Computed values

## intermetallic Mn5FeCo6 [Cmmm]
DFT-r2SCAN results
remark: metallic, and in good metals electrons carry most of the heat
bulk over shear modulus: 1.81
longitudinal sound speed: 6.61 km/s
transverse sound speed: 3.73 km/s
mean sound speed: 4.15 km/s
Debye temperature: 548 K
minimum lattice thermal conductivity: 1.5 W/(m K)